crystal  space group  theory  remark  total magnetic moment [μB per formula unit]
Ba$_2$MnZn$_2$Sb$_2$O$_2$  #139  r2SCAN+rVV10  other calculations of this phase find no net moment  4.89